DFT results

Au2CuInSn4 (space group P2/m); rev-vdW-DF2; unit cell volume 196.8 Å³; number of atoms in the cell 8; volume per atom 24.60 Å³
GeSn5C2 (space group P3m1, No. 156); DFT-PBEsol; cell volume V 176.9 Å³; number of atoms in the cell 8
ZnTe (zinc telluride) (space group P6_3mc, No. 186); DFT (r2SCAN); unit cell volume 226.0 Å³; number of atoms in the cell 8; volume per atom 28.25 Å³
HgZn3S4 (space group Cm, No. 8); DFT-PBEsol; cell volume 330.6 Å³; number of formula units Z 2